Computed values

AlCu (space group R-3m)
functional: PBE
volume of the unit cell (hexagonal axes, Z = 3): 82.94 Å³

Al3N2As (space group I-4m2)
functional: TM
unit cell volume: 162.8 Å³
number of formula units Z: 2

BeGeBr4 (space group Cmcm)
functional: r2SCAN+rVV10
unit-cell volume (Z = 4): 685.9 Å³

ScMnPd2Sb2 (space group P-4m2)
functional: r2SCAN
unit cell volume: 124.2 Å³
number of formula units Z: 1
volume per atom: 20.70 Å³

AgSnF6 (space group P-1)
functional: PBEsol
cell volume V (8 atoms): 120.2 Å³
volume per atom: 15.02 Å³

Na4LiI5 (space group R-3m)
functional: r2SCAN
conventional cell volume (hexagonal axes): 972.6 Å³
number of formula units Z: 3
volume per atom: 32.42 Å³

Ca2Pd2Ag (space group Immm)
functional: r2SCAN
conventional cell volume: 218.1 Å³
number of formula units Z: 2
volume per atom: 21.81 Å³

FePdNi6 (space group P4/mmm)
functional: PET-OMat-S (machine-learned potential)
volume of the unit cell (8 atoms): 91.96 Å³

YbAgGe (space group P-62m)
functional: revTPSS
unit cell volume (Z = 3): 180.0 Å³
volume per atom: 20.00 Å³

LaFe2C2 (space group Fmmm)
functional: MACE-MPA-0 (machine-learned potential)
volume of the unit cell (20 atoms): 248.0 Å³

In2GaAl3P6 (space group P-4m2)
functional: GFN1-xTB (tight binding)
volume of the conventional unit cell: 276.3 Å³
number of atoms in the cell: 12
volume per atom: 23.03 Å³

B19 MoPt
functional: EAM (force field)
unit cell volume (Z = 2): 63.82 Å³